CrHfAs2 in P-3m1, No. 164, +2% equibiaxial strain in (0001); DFT (PBEsol); density of states within about 0.4 eV of the Fermi level: 0.497 states/eV per atom; highest zone-centre vibration of the computed cell: 257.3 cm⁻¹; largest spin moment on one atom: 2.555 μB; energy relative to the unstrained cell: 7.063 meV/atom; mean in-plane stress, positive in tension: 3.096 GPa